With GGA-PBEsol, we obtain for Lu₂S₂Te (Immm, no. 71) a unit cell volume (10 atoms) of 272.5 Å³.
With r²SCAN+rVV10, we obtain for BaLuTe2 (R-3m) a unit cell volume (hexagonal axes, 12 atoms) of 402.0 Å³ and a volume per atom of 33.50 Å³.
With r²SCAN, we obtain for Mg₄Pt₃AuGa₂ (C2, no. 5) a unit cell volume (Z = 2) of 354.5 Å³ and a volume per atom of 17.73 Å³.
Calculations on CuAu-ordered CuInSe₂ with SevenNet-l3i5 (machine-learned potential) yield a cell volume V (Z = 1) of 101.8 Å³.
Calculations on ZrAl (P4/mmm) with EAM (force field) yield a unit cell volume of 41.83 Å³, a number of atoms in the cell of 2 and a volume per atom of 20.91 Å³.
Calculations on MgB₂C₂ (P3̄m1, no. 164) with PBE+D3 yield a unit cell volume (5 atoms) of 36.90 Å³ and a volume per atom of 7.380 Å³.
With r²SCAN, we obtain for CoFe₂VO₆ (R3, no. 146) a cell volume V (hexagonal axes, Z = 3) of 296.7 Å³.
Calculations on HfTiO4 (I41md) with r²SCAN yield a volume of the conventional unit cell (24 atoms) of 275.5 Å³.
With GGA-PBEsol, we obtain for InGaSb₂ (R3̄m, no. 166) a volume of the conventional unit cell (hexagonal axes) of 303.1 Å³ and a number of formula units Z of 3.
Calculations on HfZr₃Sb₄ (P3m1, no. 156) with r²SCAN yield a cell volume of 198.6 Å³, a number of atoms in the cell of 8 and a volume per atom of 24.82 Å³.
With r²SCAN, we obtain for corundum-type In₂O₃ (R3̄c, no. 167) a conventional cell volume (hexagonal axes) of 382.6 Å³, a number of formula units Z of 6 and a volume per atom of 12.75 Å³.
With GGA-PBEsol, we obtain for TaTi₃Si₄ (Cmc2₁, no. 36) a cell volume V of 467.6 Å³ and a number of formula units Z of 4.
With r²SCAN, we obtain for CaAuAs (I4₁md, no. 109) a volume of the conventional unit cell (Z = 4) of 276.0 Å³.
With r²SCAN, we obtain for OsSi₃P₃H (Cmc2₁, no. 36) a unit cell volume (Z = 4) of 484.5 Å³.
Calculations on FePd₂Te₆ (C2/m, no. 12) with r²SCAN+rVV10 yield a cell volume V of 441.9 Å³, a number of atoms in the cell of 18 and a volume per atom of 24.55 Å³.
Calculations on RbNaCdTe₂ (I4̄m2, no. 119) with SevenNet-0+D3(BJ) (machine-learned potential) yield a volume of the conventional unit cell (Z = 2) of 330.0 Å³.
With r²SCAN, we obtain for LiCoB₄ (Pbam, no. 55) a cell volume V (24 atoms) of 194.4 Å³.
Calculations on YLuTa₂O₈ (C2, no. 5) with MACE-MPA-0 (machine-learned potential) yield a volume of the unit cell (24 atoms) of 295.8 Å³.
With r²SCAN, we obtain for SrZrPI (R3m) a volume of the unit cell (hexagonal axes, Z = 3) of 331.5 Å³.
With EAM (force field), we obtain for WMo₂ (Fmmm, no. 69) a volume of the unit cell of 189.1 Å³ and a number of formula units Z of 4.
With MACE-MPA-0 (machine-learned potential), we obtain for HfTiMo₂N₂ (Imma, no. 74) a unit cell volume of 300.0 Å³ and a number of formula units Z of 4.
Calculations on Cu₂In₂Se₃S (C2, no. 5) with r²SCAN yield a volume of the conventional unit cell of 378.9 Å³ and a number of atoms in the cell of 16.
Calculations on Cu₂AlBO₄ (I4̄, no. 82) with r²SCAN yield a unit cell volume of 150.4 Å³ and a number of atoms in the cell of 16.
With SevenNet-0 (machine-learned potential), we obtain for Ni₃Pt₂Ag (Cm, no. 8) a unit-cell volume (Z = 2) of 164.8 Å³ and a volume per atom of 13.73 Å³.